Ti₂FeSi₂ [No. 12] was studied in GGA-PBEsol (remark: doubtful: two programs disagree under PBEsol), where its extinction coefficient at 589 nm equals 2.817. CoRhAs2P2 [Pc] was studied in r²SCAN (remark: doubtful: two programs disagree under PBEsol), where its extinction coefficient at 589 nm equals 1.584.